Computed values

DFT (PBE) predicts that trigonal AgK2F3 (P-3m1) has a unit-cell volume (6 atoms) of 109.9 Å³.
DFT (r2SCAN) predicts that Sc2MoN4 (P2/c) has a volume of the unit cell (Z = 2) of 170.0 Å³.
DFT (r2SCAN) gives tetragonal Fr2PBr5 (I4mm) a cell volume (Z = 2) of 660.3 Å³.
r²SCAN+rVV10 gives tetragonal BiTaTi (P4/nmm) a cell volume of 131.8 Å³ and a number of formula units Z of 2.
DFT (PBEsol) gives trigonal AlGaInP3 (P3m1) a unit-cell volume (Z = 1) of 131.5 Å³.
DFT (r2SCAN) predicts that monoclinic W5Mg3LiNaN10 (Pm) has a unit cell volume of 399.6 Å³ and a number of atoms in the cell of 40.
rigid-ion Morse (force field) predicts that ScAlO3 (Cm) has a unit cell volume of 223.5 Å³ and a number of formula units Z of 4.
PET-OMAD-S (machine-learned potential) gives orthorhombic Hg4CdSTe4 (Imm2) a volume of the unit cell of 649.9 Å³ and a number of formula units Z of 2.